First-principles data

Formula & Symmetry & System & Method & Result \\
\hline
Nb$_{2}$Ir$_{2}$In & P4/mbm, tetragonal & - & r²SCAN & resistivity times mean free path along worst axis 17.6 ×10⁻¹⁶ Ω m² \\
Hf4VC5 & - & (001) film, about 11 Å thick ({100} on the underlying cubic axes) & PBEsol & lattice constant a 3.210 Å; mean distance to the nearest neighbour 2.190 Å; height between the outermost atoms 8.998 Å \\